With DFT-r2SCAN, we obtain for Pt2CuIn4 (R-3m) a cell volume V (hexagonal axes, Z = 3) of 436.8 Å³. Calculations on BaMgAu2Zn (F222) with MACE-MPA-0 (machine-learned potential) yield a unit cell volume of 491.6 Å³ and a number of atoms in the cell of 20. Calculations on SrTiGeO5 (P2_1/c) with DFT-PBEsol yield a cell volume V (Z = 4) of 406.6 Å³. With r2SCAN+rVV10, we obtain for cubic dicalcium stannide (Fm-3m) a unit-cell volume (Z = 4) of 424.2 Å³. With DFT-PBEsol, we obtain for Ru2PtNi (P4mm) a unit cell volume (4 atoms) of 52.21 Å³ and a volume per atom of 13.05 Å³. Calculations on Hf2Ni3 (Cmce) with N12 yield a unit cell volume (Z = 4) of 290.9 Å³ and a volume per atom of 14.55 Å³. With DFT-HSE06, we obtain for Cd2SbO2(PO4) (Cmc2_1) a cell volume V of 560.8 Å³ and a number of atoms in the cell of 40. With DFT-r2SCAN, we obtain for Cd2STe (R3m) a unit-cell volume (hexagonal axes) of 362.2 Å³ and a number of formula units Z of 3. With rVV10, we obtain for Ti3GaC (Pm-3m) a unit cell volume (Z = 1) of 72.88 Å³. With DFT-r2SCAN, we obtain for CaC2 (C2/m) a volume of the conventional unit cell of 348.7 Å³ and a number of atoms in the cell of 24. Calculations on ZrWO4 (Cmmm) with OFR2 yield a unit-cell volume (Z = 2) of 144.8 Å³. Calculations on In7Pb2 (P-31m) with PET-OMat-S (machine-learned potential) yield a cell volume V of 260.5 Å³, a number of atoms in the cell of 9 and a volume per atom of 28.94 Å³.